DFT results

Formula; Space group; Functional; Result
KPbCo2Br8; R-3; r2SCAN+U+rVV10; "d_NN(Co–Br) 2.35 Å; d_NN(Pb–Br) 2.93 Å; d_NN(K–Br) 3.70 Å"
PuHCl2; R3m; r2SCAN+rVV10; "d_NN(Pu–H) 2.23 Å; d_NN(H–Cl) 2.84 Å; d_NN(Pu–Cl) 2.85 Å"
Tl3Y2NpS6; No. 12; r2SCAN+rVV10; "d_NN(Y–S) 2.75 Å; d_NN(Np–S) 2.80 Å; d_NN(Tl–S) 3.19 Å"
Na2CuCrF7; No. 62; r2SCAN+U; "d_NN(Cr–F) 1.90 Å; d_NN(Cu–F) 1.90 Å; d_NN(Na–F) 2.23 Å"
K2ZnSe2; Ibam; r2SCAN+rVV10; "d_NN(Zn–Se) 2.49 Å; d_NN(K–Se) 3.29 Å"
Rb3Ba2NpO6; No. 12; r2SCAN+U; "d_NN(Np–O) 2.17 Å; d_NN(Ba–O) 2.69 Å; d_NN(Rb–O) 2.85 Å"
Ca2Au3Zn4Al; No. 115; r²SCAN; "d_NN(Au–Zn) 2.53 Å; d_NN(Zn–Al) 2.61 Å; d_NN(Ca–Zn) 3.18 Å"
YbCrPoO6; No. 163; r²SCAN; "d_NN(Cr–O) 1.94 Å; d_NN(Po–O) 2.08 Å; d_NN(Yb–O) 2.27 Å"
CH5O3P; No. 14; r2SCAN+rVV10; "d_NN(H–O) 1.01 Å; d_NN(C–H) 1.09 Å; d_NN(P–O) 1.51 Å"
MgTiRh4Zn2; No. 123; r²SCAN; "d_NN(Rh–Zn) 2.60 Å; d_NN(Ti–Rh) 2.60 Å; d_NN(Mg–Rh) 2.64 Å"
LaYb3S6; No. 11; r2SCAN+rVV10; "d_NN(Yb–S) 2.63 Å; d_NN(La–S) 2.94 Å"
CaMg2In4; No. 139; r²SCAN; "first-neighbor distance r(Mg–Mg) 2.95 Å; first-neighbor distance r(In–In) 3.06 Å; d_NN(Ca–In) 3.27 Å"